{"compound": "spinel MgCo₂O₄", "system": "electrons", "method": "PBEsol on HSE06 bands", "drift mobility μ_d at T = 300 K [cm²/(V s)]": 92, "weighted mobility μ_w at 300 K [cm²/(V s)]": 490, "D(300 K) [cm²/s]": 2.4, "momentum relaxation time at 300 K [fs]": 49, "acoustic-phonon resistivity share ρ_ac/ρ to the nearest 5%": 15, "conductivity effective mass at 300 K [m0]": 0.94}
{"compound": "rock-salt SrO", "space_group": "Fm-3m", "system": "electrons", "method": "PBEsol on HSE06 bands", "drift mobility μ_d at T = 300 K [cm²/(V s)]": 61, "weighted mobility μ_w at 300 K [cm²/(V s)]": 78, "D(300 K) [cm²/s]": 1.6, "momentum relaxation time at 300 K [fs]": 18, "acoustic-phonon resistivity share ρ_ac/ρ to the nearest 5%": 5, "conductivity effective mass at 300 K [m0]": 0.52}